Computed values

Crystal  Space group  System  Functional  Calculated band gap [eV]
Ba₃P₂F₄  P4/mmm  -  DFT-HSE06  0.53
Ta₂SnSrO₇  I4̄m2  -  DFT-HSE06  1.35
Sc₂AsS  C2/m  -  DFT-PBEsol  0.00
Ba₄Si₂N₄Br₂ICl  P1  on the lattice of Ba4C2N4Br2ICl  B3LYP  3.81
ZrAsTe  Immm  -  DFT-HSE06  0.00
europium(III) vanadate (EuVO₄)  I4₁/amd  on the r2SCAN structure  DFT-HSE06  3.43
scandium sesquitelluride (Sc₂Te₃)  R3̄m  -  r2SCAN+rVV10  0.72
BiCu2Te2  P63/mmc  -  DFT-HSE06  0.00
CdHg₂Na₂S₄  Pbcn  -  r2SCAN+rVV10  2.05
Nb₂₀GdLaLi₂O₃₂  P1  -  DFT-HSE06  1.09
CuAg₂IBr₂  Cmc2₁  -  DFT-HSE06  2.23
CsCl-type AlPd  -  +2.4% biaxial strain in the (001) plane, other dimensions held  HISS  0.00
Ti₄ZrN  C2/c  -  DFT-HSE06  0.00
C₁₅H₁₃N₃O₅  P1̄  -  r2SCAN+rVV10  1.51
C₁₇H₁₃NO₂  P2₁  -  DFT-HSE06  2.76
NbTaMg₂Ca₂N₆  C2  1 + 1 superlattice  PBE0  3.07